According to DFT-r2SCAN, LiTi₃O₆ (Cm) has a density of 4.00 g/cm³, an energy above competing phases of 13 meV/atom, a cohesive energy of 6.42 eV/atom and a states at Fermi level of 0.33 per eV per atom.

According to r2SCAN+rVV10, SrAg₂Se₂ (P3̄m1) has a mean phonon frequency (Ag) of 67 cm-1, a mean phonon frequency (Sr) of 116 cm-1 and a mean phonon frequency (Se) of 133 cm-1.

According to DFT-r2SCAN, Heusler ScPd₂Sn has an elastic constant (C11) of 160 GPa, an elastic constant (C12) of 126 GPa and an elastic constant (C44) of 63.8 GPa.

At the DFT-PBEsol level, Hf₆AlAs₂ (P6̄2m) shows a density of states within about 0.4 eV of the Fermi level of 0.380 states/eV per atom, a shear modulus (Hill average) of 73.52 GPa, a Young's modulus (Hill average) of 187.2 GPa, an elastic constant C11 of 241.1 GPa, an elastic constant C12 of 96.76 GPa and an elastic constant C13 of 94.52 GPa.

According to r2SCAN+rVV10 shifted to the HSE06 gap, NaPmMgBr₆ (P3̄1c) has a refractive index at long wavelengths of 1.83, an electronic permittivity of 3.34, a refractive index at 589 nm of 1.87, a birefringence at long wavelengths of 0.029, a birefringence at 589 nm of 0.033 and a Abbe number of 30.

According to DFT-r2SCAN, CaFeZnP (P4/nmm) has a field gradient Vzz (Zn) of 1.92 ×10²¹ V/m², a field gradient's asymmetry (Zn) of 0.78, a quadrupole coupling size (Zn) of 5.65 MHz, a highest NQR line (Zn) of 1.55 MHz, a field gradient Vzz (P) of 1.09 ×10²¹ V/m² and a field gradient's asymmetry (P) of 0.07.

According to HSE12s, the (010) face of Zr₂Ru₃PdSi₃ (Amm2) (5.4 Å thin film) (remark: doubtful: it includes the strain energy of another functional's geometry) has a surface energy of 2.6 J/m².

At the r2SCAN with HSE06 band edges level, V_Sr in Sr₂CuO₂Br (R3̄m) (in the growth environment that most promotes this defect) shows a formation energy with Fermi level in mid gap of 2.17 eV.

According to r2SCAN+rVV10, P-3m1 PtSe2(0001) on Fm-3m Cu(110), fit 3 has a work of separation of 1.29 J/m², a shortest distance across of 2.30 Å and a contact potential of 0.422 eV.

According to DFT-PBEsol, MgHgTe2 (P3m1) (remark: without LO-TO splitting) has a highest zone-center phonon of 261 cm⁻¹.

According to r2SCAN with HSE06 band edges, Si_Al in aluminum tantalate (AlTaO₄) (C2/m) (in the growth environment that most promotes this defect) (remark: further charges may be stable) has a formation energy with Fermi level in mid gap of -0.27 eV.

At the Boltzmann equation in r2SCAN level, Ga2Te3 (Cc) shows a share of the lattice thermal conductivity that is tunnelling between modes at 300 K by the Boltzmann equation in r2SCAN of 2.00 %, a ratio of the best direction's lattice thermal conductivity to the worst's at 300 K by the Boltzmann equation in r2SCAN of 1.44, a lattice thermal conductivity in its worst direction at 300 K by the Boltzmann equation in r2SCAN of 2.67 W/(m K), a mean width of the phonons, as a share of their frequency, at 300 K by the Boltzmann equation in r2SCAN of 1.10 %, a mean lattice thermal conductivity at 300 K by the Boltzmann equation in r2SCAN of 3.26 W/(m K) and a mean lattice thermal conductivity in r2SCAN at 300 K in grains of 20 nm of 1 W/(m K). As measured, Ga2Te3 (α, F-43m) has a thermal conductivity of 0.47 W/(m K) (300 K).

At the r2SCAN+rVV10 level, BaTm₂Se₄ (Pnma) (calculated at 600 K) shows a lattice thermal conductivity of 1.4 W/(m K), an isotopically pure lattice thermal conductivity of 1.4 W/(m K), a lattice thermal conductivity in 100 nm grains of 1.1 W/(m K), a lattice thermal diffusivity of 0.92 mm²/s, an isochoric heat capacity of 1.48 MJ/(m³ K) and a heat capacity weighted anharmonic linewidth percent of frequency of 2.5.

According to DFT-r2SCAN, Rh₄InAs₃ (Imm2) has a states at the Fermi level of 0.24 per eV per atom.

At the r2SCAN+rVV10 level, Ca₂PbAlF₉ (P1̄) shows an elastic constant (C24) of 5.0 GPa, an elastic constant (C25) of 2.5 GPa, an elastic constant (C26) of 8.2 GPa, an elastic constant (C34) of 7.6 GPa, an elastic constant (C35) of -10.0 GPa and an elastic constant (C36) of 1.9 GPa.

At the r2SCAN with HSE06 band edges level, V_Se in Cu₂HgSiSe₃S (Cm) (2a position (0.64, 0, 0.21), optimal growth conditions for forming this defect) shows a formation energy with Fermi level in mid gap of 1.38 eV.

According to DFT-r2SCAN, Ca₆N₃ICl₂ (P3̄m1) has a field gradient Vzz (I) of 27.9 ×10²¹ V/m², a field gradient's asymmetry (I) of 0.00, a quadrupole coupling size (I) of 464 MHz, a highest NQR line (I) of 139 MHz, a field gradient Vzz (Cl) of 2.11 ×10²¹ V/m² and a field gradient's asymmetry (Cl) of 0.00.

At the DFT-r2SCAN level, Mg2TiRh3 (Cmmm) shows a mean Bader basin volume (Mg) of 5.1 Å³, a mean Bader basin volume (Ti) of 9.2 Å³ and a mean Bader basin volume (Rh) of 22.8 Å³.

According to r2SCAN+rVV10 with HSE06 band edges, vanadium on the Mg site in ordered Mg₀.₅Cd₀.₅Se (P4̄m2) has an emission width at 300 K (hole capture at charge 0) of 0.37 eV.

According to OFR2, La₃SnO (Pm3̄m) (+0.8% isotropic strain within the (001) plane) has a calculated band gap of 0.0 eV.

According to v2-sregTM, Mn₂Fe₃Pt₂Ni₃ (P4/mmm) (remark: doubtful) has a magnetic moment of 0.5 μB per atom.

According to r2SCAN+rVV10, CuBi3 (P21/c) has a density of 9.76 g/cm³, an energy above competing phases of 30 meV/atom, a cohesive energy of 2.91 eV/atom and a states at Fermi level of 0.18 per eV per atom.

At the DFT-r2SCAN level, Ba₂YHfO₆ (Fm3̄m) shows a sizes of spin moments (with spin-orbit coupling, O) of 0.17 μB and a net spin moment (with spin-orbit coupling) of 0.99 μB per formula unit.

According to DFT-r2SCAN, CrPd₂Ag (P4/mmm) has a largest spin moment within a sphere of 3.65 μB.

According to DFT-r2SCAN, Sb in place of Ge at the interface of NiGe(212) on Ge(001) (1.55×10¹⁴ per cm²) (remark: the contact is strongly strained; the reference site may not be converged; an idealized interface; this method failed its lab check) has a segregation energy (from the interior of Ge) of -1.13 eV, a segregation energy (from the interior of NiGe) of -0.58 eV and a partition energy (inside NiGe less inside Ge) of -0.54 eV.

At the DFT-r2SCAN level, FePb (Cmmm) shows a lattice constant a of 5.491 Å, a lattice constant b of 9.520 Å, a lattice constant c of 4.721 Å, a density of 10.62 g/cm³, a mean distance to the nearest neighbour of 2.778 Å and a mean distance from Pb to its 6 nearest neighbours of 2.811 Å.

At the DFT-HSE06 level, LiLa₃SnS₇ (P6₃) shows a calculated band gap of 3.1 eV. As measured, it has a band gap of 2.4 eV (hexagonal).

According to DFT-r2SCAN, HgCd2 (I4/mmm) has a bulk modulus of 49 GPa.

According to DFT-r2SCAN, hafnium diarsenide (HfAs₂) (P4/nmm) has a states at Fermi level with spin-orbit coupling of 0.35 per eV per atom.

According to r2SCAN+rVV10 shifted to the HSE06 gap, Cs₂KCmCl₆ (Fm3̄m) has a refractive index at long wavelengths of 1.63, an electronic permittivity of 2.65, a refractive index at 589 nm of 1.65, a Abbe number of 47, an onset of direct absorption at 1 per μm of 6.26 eV and a calculated onset above band gap of 0.15 eV.

According to PBEsol+SOC, MgVS₂ (C2/m) has a largest spin moment on one atom of 2.300 μB and a largest orbital moment on one atom, in size of 0.033 μB.

According to r2SCAN+U, CaMg6NiO8 (P4/mmm) has an elastic constant (C11) of 298 GPa, an elastic constant (C12) of 84.7 GPa, an elastic constant (C13) of 91.0 GPa, an elastic constant (C33) of 312 GPa, an elastic constant (C44) of 127 GPa and an elastic constant (C66) of 125 GPa.